DFT results

Task: estimate the DFT (r2SCAN) result for CaLaAl$_4$ (space group F$\bar{4}$3m) (remark: metallic, and in good metals electrons carry most of the heat).
Answer: B/G ratio 1.56, longitudinal wave velocity 5.74 km s⁻¹, shear sound velocity 3.38 km s⁻¹, mean sound speed 3.74 km s⁻¹, T$_D$ 398 K and minimum lattice contribution to the thermal conductivity 0.89 W/m·K